Calculations on Mn4AsTe3 (P-43m) with DFT-r2SCAN yield a total spin moment of 0.00 μB/formula unit. Calculations on SmCdSn (Pnma) with DFT-r2SCAN (remark: 4f moments left out) yield a total magnetic moment of 0.00 μB per formula unit. Calculations on Sr2AgAl3 (Cm) with DFT-r2SCAN yield a magnetic moment of 0.00 μB/formula unit. With DFT-HSE06, we obtain for Fe7Al2 (P-3m1) a net magnetic moment of 19.17 μB/formula unit.